Simulation summary

Task: estimate the r2SCAN+D3(BJ) result for Mg2HgZn2Se5 (R3m) (remark: doubtful: it includes the strain energy of another functional's geometry).
Answer: ΔE_f -0.93 eV atom⁻¹

Q: What does LDA give for rhombohedral Cs4LiI5 (R-3m, #166) (remark: doubtful: it includes the strain energy of another functional's geometry)?
A: The ΔE_f is -1.69 eV atom⁻¹.

Task: estimate the PBEsol result for orthorhombic Re2CoSn3 (Cmmm, #65).
Answer: lowest zone-center optical phonon frequency (negative if imaginary) -88.84 cm^-1

Task: estimate the HSE06 result for Tl6SBr4 (P4/mnc).
Answer: electronic dielectric constant 6.18, optical index n 2.49, optical birefringence 0.118, sub-gap reflectivity R 0.182 and electronic polarisability 52.5 Å³ per formula unit

Q: What does r2SCAN give for wurtzite indium(III) nitride (uniaxial strain ε = +1.5% along [1-100]) (remark: doubtful: the gap is so narrow that the bands may be crossed or inverted)?
A: The theoretical E_g^dir is 0.038 eV.
When unstrained InN (wurtzite, P63mc) is measured, the band gap is 0.7 eV (298 K, approximate).

Task: estimate the r2SCAN+rVV10 result for tetragonal CaIrSn (P4/nmm, #129).
Answer: CIELAB lightness 73, color coordinate a* 1, b* 7 and C*_ab 7

Task: estimate the HSE06 result for Cs3HgMn2Cl9 (R-3m).
Answer: theoretical bandgap 3.80 eV

Q: What does LDA give for monoclinic GaBAsSb (Cc, #9)?
A: The lowest zone-center optical phonon frequency (negative if imaginary) is 86.81 cm^-1.

Task: estimate the PBE0 result for LuCdF5 (C2/c).
Answer: static ε_r 9.5

Q: What does Boltzmann equation in PET-MAD, on a structure that the potential relaxed and DFT didn't give for trigonal TiS2 (titanium(IV) sulfide) (P-3m1, #164) (temperature: 300)?
A: The average lattice thermal conductivity at 300 K from the Boltzmann transport equation with a machine-learned potential is 7.57 W/(m K), the average isotopically pure lattice thermal conductivity at 300 K (BTE, machine-learning potential) is 7.60 W/(m K), the MLIP-BTE average phonon linewidth normalized by frequency at 300 K is 6.43 %, the relative weight of the Wigner coherence term in κ_lat at 300 K (BTE with an ML interatomic potential) is 2.28 %, the 4ph share of the total scattering rate of heat-carrying phonons at 300 K (phonon BTE with an ML potential) is 12.2 % and the thermal-conductivity-weighted median phonon mean free path at 300 K from the BTE with a machine-learning interatomic potential is 37.6 nm.
Experimentally, TiS2 (CdI2 type, P-3m1) has a thermal conductivity of 4 W/(m K) (polycrystal, 298 K, approximate value).

Q: What does r2SCAN give for orthorhombic Al3O3N (Pnma, #62) (evaluated at temperature T = 600 K)?
A: The a-axis lattice thermal conductivity of a single 100 nm grain is 12 W/(m K), the b-axis lattice thermal conductivity of a single 100 nm grain is 11 W/(m K) and the c-axis lattice thermal conductivity of a single 100 nm grain is 11 W/(m K).

Task: estimate the r2SCAN+rVV10 result for amorphous Ge40As21Te39 (remark: a learned potential made the glass).
Answer: volumetric mass density 5.38 g/cm^3

Q: What does r2SCAN give for W2Co3Rh3 (P-6m2)?
A: The minimum W–Co interatomic distance is 2.61 Å, the Rh–Rh nearest-neighbor distance is 2.62 Å and the minimum W–Rh interatomic distance is 2.64 Å.

Task: estimate the r2SCAN result for the 193Ir Mössbauer spectrum of cubic ZrIrPdGa (F-43m, #216).
Answer: δ(Ir) relative to metallic Ir 0.91 mm/s and electric quadrupole splitting at the iridium nucleus 0.00 mm/s

Q: What does r2SCAN+rVV10 give for C8H16N2O3 (P-1)?
A: The elastic modulus c45 is -2.2 GPa, the elastic modulus c46 is -0.4 GPa and the elastic modulus c56 is -0.5 GPa.

Q: What does HSE06 with spin–orbit coupling give for 3R-Lu2CCl2?
A: The intrinsic electrical conductivity divided by the relaxation time at 900 K is 0.00094 ×10¹⁸ per Ω m s.

Task: estimate the GW (G₀W₀@r2SCAN) result for nalipoite (NaLi2PO4).
Answer: theoretical direct band gap 9.19 eV, QP renormalization factor Z_VBM 0.82 and quasiparticle renormalization factor Z at the CBM 0.88

Q: What does r2SCAN give for Fr4RbAu5 (I4/m)?
A: The ΔE_f is -0.26 eV atom⁻¹.

Task: estimate the r2SCAN+rVV10 with HSE06 band edges result for a gallium antisite on the silver site in monoclinic Ag2Ga2Te3Se (C2, #5) (remark: further charges may be stable).
Answer: 0–0 transition energy for hole capture starting from charge state +1 0.70 eV, E_rel (h⁺ capture at q = +1) 0.37 eV, mean phonon energy ħω for hole capture at q = +1 15 meV, HR factor S, lower limit (h⁺ capture, charge state +1) 24.5, classical NMP hole-capture barrier (initial charge state +1) 0.08 eV and luminescence band maximum for radiative capture of a hole by the defect with charge +1 0.33 eV

Task: estimate the PET-OMAD-S (machine-learned potential) result for trigonal Zn3Se2Te (P31m, #157).
Answer: ΔE_f -0.56 eV atom⁻¹

Task: estimate the r2SCAN result for a tetragonal SrAuZn3(001) slab (I4mm, #107) (half a plane of Zn termination above 2 Zn and, on the other side, half a plane of Zn termination above Sr).
Answer: averaged surface energy E_surf 0.95 J m-2 and average tensile surface stress (τ_11 + τ_22)/2 0.0 N/m

Q: What does r2SCAN give for tetragonal Rh5Zn4Al (P4/mmm, #123)?
A: The plasma energy is 6.29 eV, the √⟨v_F²⟩ is 7.33 ×10⁵ m/s, the electrical resistivity times electron MFP is 9.34 ×10⁻¹⁶ Ω m², the lowest plasma frequency ω_p is 5.31 eV, the maximum plasma frequency is 6.72 eV and the ρ_0λ along the best axis is 8.12 ×10⁻¹⁶ Ω m².

Task: estimate the r2SCAN with spin–orbit coupling result for monoclinic Ba2SrCaTe4 (P2/m, #10).
Answer: r2SCAN+SOC band gap 1.64 eV

Q: What does r2SCAN give for orthorhombic Mg5(BO3)3F (Pnma, #62)?
A: The effective mass of electrons along the crystallographic b axis is 0.45 m_0, the m_e* along a is 0.46 m_0 and the effective mass of electrons along the crystallographic c axis is 0.53 m_0.

Q: What does r2SCAN give for interstitial Cl in AlHf4N3 (P63/mmc)?
A: The interstitial chlorine binding energy is -0.90 eV, the lattice volume expansion due to a single chlorine interstitial is 14.2 Å3 and the M_tot(host cell + one Cl atom) − M_tot(host cell) is 0.00 μB.

Task: estimate the r2SCAN result for orthorhombic Y2Pt3Si5 (Ibam, #72).
Answer: plasma energy 2.88 eV, √⟨v_F²⟩ 4.75 ×10⁵ m/s, electrical resistivity times electron MFP 30.5 ×10⁻¹⁶ Ω m², lowest plasma frequency ω_p 2.08 eV, maximum plasma frequency 3.22 eV and ρ_0λ along the best axis 24.6 ×10⁻¹⁶ Ω m²

Task: estimate the r2SCAN+rVV10 result for an orthorhombic BaZnF4(110)/tetragonal SnO2(101) junction.
Answer: work per unit area to separate the interface into two free surfaces 1.44 J m-2, shortest interatomic distance across the interface 1.91 Å and interface dipole (ID) -0.77 eV

Q: What does HSE06 give for W substituting for Ge (site 1 of 2) in GeSe2 (Fdd2) (1 in 12) (remark: doubtful)?
A: The theoretical maximum gap around the Fermi energy is 1.141 eV.
In experiments on undoped GeSe2 (amorphous), the optical gap is 2.2 eV (optical absorption).

Q: What does r2SCAN give for cubic PrNi4Cd (F-43m, #216)?
A: The shear modulus of elasticity is 55 GPa and the Young's modulus of elasticity is 144 GPa.

Task: estimate the r2SCAN result for cubic ScMgNi4 (F-43m, #216).
Answer: elastic modulus c11 227 GPa, elastic modulus c12 111 GPa and elastic modulus c44 85.5 GPa

Q: What does HSE06 give for rhombohedral K2SrHgCl6 (R3, #146)?
A: The theoretical bandgap is 4.27 eV.

Task: estimate the HSE06 result for tetragonal CdMnP (P4/nmm, #129).
Answer: mean atomic volume 18.3 Å³ per atom